DFT results

Formula  Space group  Functional  Result
antifluorite Rb2O  No. 225  r²SCAN and r²SCAN+rVV10  static k value 8.8
C12H18BrN4O3Re  P-1  r²SCAN+rVV10  electron effective mass at 13° from [111] 6.8 m_0; electron effective mass at 18° from [10−1] 8.9 m_0; electron effective mass at 22° from [1−11] 15 m_0